| formula | symmetry | case | method | remark | result |
|---|---|---|---|---|---|
| sanbornite (BaSi2O5) | - | p-type carriers | r2SCAN with spin–orbit coupling | The holes are so heavy that they may hop rather than move in bands, which the calculation assumes | S at carrier concentration 1e+18 cm⁻³ and T = 300 K 729 uV/K; S at carrier concentration 1e+19 cm⁻³ and T = 300 K 531 uV/K; S at carrier concentration 1e+20 cm⁻³ and T = 300 K 334 uV/K; S at carrier concentration 1e+21 cm⁻³ and T = 300 K 150 uV/K |
| Hf2N2S | #194 | - | r2SCAN shifted to the HSE06 gap | - | zero-frequency electronic refractive index 2.74; high-frequency dielectric constant ε∞ 7.48; real refractive index (589 nm) 2.86; long-wavelength Δn 0.015; Δn(589 nm) 0.015; direct absorption onset at α = 1 μm⁻¹ 3.81 eV |
| Ac2TiP2N6 | #166 | - | HSE06 | - | theoretical band gap Eg 2.11 eV |
| Sc5InAl2 | #140 | - | r²SCAN | - | Al quadrupolar coupling constant CQ (absolute value) 3.14 MHz; maximum aluminum nuclear quadrupole resonance (NQR) frequency 0.892 MHz |
| stannite-type CuZn2InSe4(110) | - | - | r2SCAN+rVV10 | - | surface electron affinity (semilocal DFT) 4.49 eV; surface ionisation potential from a semi-local functional 5.31 eV |
| MgHgS2 | P3m1 | - | LDA | - | orientationally averaged effective hole mass (harmonic average) 0.300 m_0; Hill shear modulus 13.51 GPa; polycrystalline Young's modulus (Hill) 37.85 GPa; elastic stiffness c11 83.24 GPa; elastic stiffness c12 58.04 GPa |
| Ca2LaSi4 | #71 | - | r²SCAN | - | real part of the dielectric function at 633 nm 2.0; imaginary part of the dielectric constant at a wavelength of 633 nm 9.6 |
| KF(100)/BaSe(100) | - | - | r2SCAN+rVV10 with HSE06 band edges | - | valence band offset Ev(KF) − Ev(BaSe) -4.24 eV; conduction band offset Ec(KF) − Ec(BaSe) 1.49 eV |
| Y2Si2O7 | #227 | under uniaxial strain of -1% in the [110] direction | PBEsol | doubtful | electron effective mass 1.22 m_0 |
| BaPd2Ge2(105) | #139 | - | PBEsol | - | work function Φ 3.10 eV |
| Y3As2P | #164 | - | r²SCAN | - | formation energy -1.83 eV/atom |
| CdZn3TeSe3 | #6 | - | HSE06 | - | average distance from Se to its 4 nearest neighbors 2.534 Å; average distance from Te to its 4 nearest neighbors 2.666 Å |
| SrCa5O6 | #12 | p-type carriers | HSE06 with spin–orbit coupling | - | S at carrier concentration 1e+18 cm⁻³ and T = 600 K 755 uV/K; S at carrier concentration 1e+19 cm⁻³ and T = 600 K 557 uV/K; S at carrier concentration 1e+20 cm⁻³ and T = 600 K 361 uV/K; S at carrier concentration 1e+21 cm⁻³ and T = 600 K 183 uV/K |
| C12H10N2O5Pb | #9 | - | r2SCAN+rVV10 | - | mean atoms-in-molecules (AIM) basin volume for N 14.4 Å³; mean atoms-in-molecules (AIM) basin volume for H 5.3 Å³; mean atoms-in-molecules (AIM) basin volume for Pb 22.1 Å³; mean atoms-in-molecules (AIM) basin volume for C 9.7 Å³; mean atoms-in-molecules (AIM) basin volume for O 16.5 Å³ |
| IrS2 | Pnma | Ir vacancy, site 4c at 0.3 0.25 0.06 | r2SCAN with HSE06 band edges | further charges may be stable | ZPL energy for hole capture by the -2 charge state 0.87 eV; Franck–Condon shift for hole capture at charge -2 0.05 eV; luminescence peak if a centre of charge -2 captures a hole radiatively 0.82 eV; spectral width of the emission at room temperature (h⁺ capture, initial q = -2) 0.12 eV |
| CsNaTc2O8 | #166 | - | r²SCAN | - | m* of holes parallel to the (001) plane 5.6 m_0; effective hole mass along the crystallographic c axis 8.9 m_0 |
| SrPmAgS3 | #11 | - | r²SCAN | - | effective mass of holes in the b direction 0.46 m_0; hole effective mass at 7° from the normal to the bc plane 8.5 m_0; hole effective mass mh* at 7° from [001] 29 m_0 |
| AgNb3O8 | #72 | p-type carriers | r2SCAN with spin–orbit coupling | - | S at carrier concentration 1e+18 cm⁻³ and T = 300 K 722 uV/K; S at carrier concentration 1e+19 cm⁻³ and T = 300 K 524 uV/K; S at carrier concentration 1e+20 cm⁻³ and T = 300 K 327 uV/K; S at carrier concentration 1e+21 cm⁻³ and T = 300 K 144 uV/K |
| MAX-phase Nb2GaC | - | - | r²SCAN | - | modulus of rigidity (G) 112 GPa; Young's modulus E 280 GPa |
| Ba2LaSbO6 | #225 | in the Ba2DySbO6 lattice | HSE06 | doubtful | orientationally averaged effective hole mass (harmonic average) 0.965 m_0 |
| ordered In0.2Ga0.8As | #82 | - | PET-OMAD-S (machine-learned potential) | - | Hill shear modulus 33.12 GPa; polycrystalline Young's modulus (Hill) 84.08 GPa; elastic stiffness c11 97.77 GPa; elastic stiffness c12 37.75 GPa; elastic stiffness c13 46.35 GPa; elastic stiffness c33 90.66 GPa |
| Nd3UO6Cl3 | #176 | - | r²SCAN | - | 11 component of the elastic stiffness tensor in Voigt notation 141 GPa; 12 component of the elastic stiffness tensor in Voigt notation 63.5 GPa; 13 component of the elastic stiffness tensor in Voigt notation 52.5 GPa; 33 component of the elastic stiffness tensor in Voigt notation 209 GPa; 44 component of the elastic stiffness tensor in Voigt notation 43.9 GPa |
| pyrochlore Bi2Ru2O7 | - | - | PBEsol | - | modulus of rigidity (G) 99 GPa; Young's modulus E 255 GPa |
| In3AlSe6 | R3 | - | HSE06 | - | volume 24.2 Å³ per atom |
| GeAsS | #52 | P-for-S substitution (P_{S}) | r2SCAN+rVV10 with HSE06 band edges | - | zero-phonon energy for electron capture at a centre of charge 0 1.44 eV; reorganisation energy λ for electron capture by a centre of charge 0 0.20 eV; mean energy of the phonons coupled to electron capture by a center of charge 0 29 meV; lower-bound Huang-Rhys factor for capture of an electron by the defect with charge 0 7.0; classical barrier for electron capture by multiphonon emission at a center of charge 0 1.87 eV; free-to-bound emission peak (radiative electron capture, initial q = 0) 1.23 eV |
| Ca3Au4P2 | #12 | - | r²SCAN | - | imaginary part of the dielectric constant due to interband transitions at 3 eV 11; imaginary part of the dielectric constant due to interband transitions at 5 eV 7.3 |
| Pm-3m RuAl(110) on Fm-3m Rb2O(110), fit 4 | - | - | r2SCAN+rVV10 with HSE06 band edges | this method failed a lab check: a barrier's change between two metals on one substrate | n-type Schottky barrier height 0.401 eV; p-type Schottky barrier height 2.35 eV |
| TiPt2Se6 | #164 | - | rVV10 | - | lowest zone-center optical phonon frequency (negative if imaginary) 25.70 1/cm |
| amorphous B36Si33Al31 oxynitride with 36% N | - | - | r2SCAN with HSE06's shift | a learned potential made the glass | theoretical Tauc band gap 5.135 eV; optical constant n at 633 nm 1.721 |
| InLaPd2 | R-3m | - | r2SCAN-L | - | optical reflectivity at a wavelength of 589 nm 45.32 %; real refractive index (589 nm) 2.018; imaginary refractive index (589 nm) 2.378; real refractive index (193 nm) 1.398; imaginary refractive index (193 nm) 1.676 |
| Ni2VO3(PO4) | #8 | - | r2SCAN+U and HSE06 | - | frequency of the most intense IR-active phonon 810 1/cm; IR intensity of the most intense mode 1837 km/mol; total infrared absorption intensity 10994 km/mol; highest infrared-active longitudinal optical mode frequency 1189 1/cm |
| InGaZnO4 glass | - | Tl-for-In substitution (Tl_{In}) | HSE06 | this method missed its lab check; a learned potential made the glass; only 3 of 6 sites gave a value | standard deviation over sites of the vertical charge transition level above the VBM, charge +1 to 0 0.46 eV |